Computed values

Formula, Space group, Theory, Result
tetragonal Zr₂FeAu, P4/mmm, DFT-r2SCAN, Néel temperature 697 K; mean-field ordering temperature 1010 K; asymptotic Curie temperature 887 K; total magnon bandwidth W_mag 354 meV
Tl2ThBr4Cl2, C2/m, DFT-HSE06, theoretical band-gap energy 4.36 eV